When SbB2O3F3 (P-1) is calculated with diffusion Monte Carlo on cohesion (with LDA's fixed nodes), the DMC atomization energy per atom is 5.38 eV/atom. We ran r²SCAN on Mg5Pt2Bi2 (Cmce) and found that its unscreened Drude ħω_p is 3.24 eV, its smallest eigenvalue of the unscreened plasma frequency tensor is 3.08 eV, its lowest plasmon frequency is 12.43 eV, its plasmonic quality factor −ε1/ε2 at 633 nm is 0.27, its total solar absorptance of an opaque surface is 33 % and its luminous transmittance of a 10 nm thick film is 16 %. When a germanium-for-arsenic substitution in AgAl₃As₂Se₂ (P4̄m2) (substitution level 1/8) is calculated with HSE06, the computed largest Eg near the Fermi energy is 1.634 eV and the computed energy separation between the highest filled and lowest empty states is 0.000 eV. We ran r²SCAN on Y8CP3Se3 (R-3m) and found that its plasma frequency is 3.10 eV, its rms electron group velocity at EF is 4.65 ×10⁵ m/s, its ρλ is 26.2 ×10⁻¹⁶ Ω m², its minimum unscreened plasma frequency is 2.47 eV, its maximum plasma energy ħω_p is 3.37 eV and its resistivity–mean free path product along the best axis is 22.4 ×10⁻¹⁶ Ω m². When a (100)-oriented surface of L21 Cu₂HfAl is calculated with r²SCAN, the surface formation energy is 2.10 J m-2. When ScAuGe (F4̄3m) (at the lattice parameters of ScAuSn) is calculated with M06, the computed Eg is 0.96 eV. We ran r²SCAN on Mg2C (Fm-3m) and found that its averaged LO-phonon energy ELO is 72 meV. When YbBi2O4Br (P4/mmm) is calculated with r²SCAN, the unsigned on-site spin magnetic moment (Yb, w/ SOC) is 0.84 Bohr magnetons. We ran r²SCAN on Y₂RuIr₃P₄ (P4̄m2) (remark: metallic, and in good metals electrons carry most of the heat) and found that its B/G is 2.48, its longitudinal speed of sound is 5.48 km/s, its transverse elastic wave velocity vt is 2.80 km/s, its average sound velocity is 3.14 km/s, its Debye temperature θD is 371 K and its minimal lattice thermal conductivity (k_min) is 0.97 W/(m K). We ran r²SCAN on Co₅Ir₃ (C2/c) and found that its d ln M/d ln V is 1.09 and its bulk modulus (K) is 258 GPa. We ran r²SCAN on Y₃CO₂ (Immm) and found that its Y 4d projected DOS at the Fermi level (states/eV per Y atom) is 0.34, its C 2p projected DOS at the Fermi level (states/eV per C atom) is 0.081 and its O 2p projected DOS at the Fermi level (states/eV per O atom) is 0.038. We ran r²SCAN+rVV10 on Na4Er3TmSe8 (R-3m) and found that its enthalpy of formation is -1.99 eV/atom. When CaSi4O9 (P-6c2) is calculated with r²SCAN, the net magnetization is 0.00 μ_B/atom. When a (111)-oriented surface of Heusler Co₂ZnGe (terminated by a half layer of Zn, with Co beneath) is calculated with r²SCAN, the displacement of surface zinc atoms away from the middle of the slab is 0.05 Å. When the CuPN₂(100)/GeSe(100) interface is calculated with r²SCAN+rVV10 with HSE06 band edges, the hole barrier from CuPN₂ into GeSe is -0.31 eV and the electron barrier from GeSe into CuPN₂ is 1.65 eV. When a (101̄0)-oriented surface of InSn₂Te₃ (P3̄m1) is calculated with r²SCAN+rVV10, the vacuum work function is 4.24 eV.